Computed values

1. C10H10AuN2S8 in P-1, no. 2: PET-OMAD-S+D3(BJ) (machine-learned potential) unit cell volume 745.6 Å³, number of formula units Z 2
2. Cd8K16OTe15 in Pmc21, no. 26: r²SCAN+rVV10 unit cell volume 2948 Å³, number of atoms in the cell 80